Q: What does r²SCAN give for BaZn3 intermetallic [Pmmn]?
A: The free-carrier plasma frequency is 4.24 eV, the Fermi-surface rms average of vF is 5.44 ×10⁵ m/s, the ρλ is 16.5 ×10⁻¹⁶ Ω m², the minimum plasma frequency is 1.97 eV, the Drude plasma energy (maximum over directions) is 5.35 eV and the product of resistivity and electron mean free path along the most favourable axis is 11.3 ×10⁻¹⁶ Ω m².